{"formula": "AsBiLaMn", "sg": "No. 139", "xc": "GGA-PBEsol", "total magnetic moment per formula unit [μ_B]": 0.00}
{"formula": "Ge2HgSr5", "sg": "No. 140", "xc": "GGA-PBE", "total spin moment [μB per formula unit]": 0.00}
{"formula": "Ga2Si2O7", "sg": "C2/m", "xc": "r²SCAN", "magnetic moment [μB/formula unit]": 0.00}
{"formula": "Ir5Ni7", "sg": "No. 156", "xc": "r²SCAN", "remark": "doubtful; another spin order may be lower", "net magnetic moment [μB per formula unit]": 7.63}
{"formula": "Cs2Cu3F12Zr", "sg": "No. 11", "xc": "r²SCAN+U", "magnetic moment [μB per formula unit]": 0.00}
{"formula": "Ca5CrNi2O8", "sg": "No. 123", "xc": "r²SCAN", "remark": "another spin order may be lower", "net moment per formula unit [μB]": 6.64}
{"formula": "InIrZn", "sg": "No. 131", "xc": "r²SCAN", "magnetic moment [μB/formula unit]": 0.00}
{"formula": "Al7Ga24N32Y", "sg": "No. 1", "xc": "r²SCANh", "magnetic moment per formula unit [μB]": 0.00}
{"formula": "Mg4Pd5", "sg": "No. 139", "xc": "r²SCAN", "net magnetic moment [μB per formula unit]": 0.00}
{"formula": "Gd2YO2", "sg": "I4/mmm", "xc": "GGA-PBEsol", "remark": "another spin order may be lower", "net moment per formula unit [μB]": 14.45}
{"formula": "Ag3BiTe3", "sg": "No. 148", "xc": "r²SCAN", "magnetic moment [μB per formula unit]": 0.00}
{"formula": "NaMnCrBr6", "sg": "R3", "xc": "r²SCAN+U", "magnetic moment [μB per formula unit]": 8.00}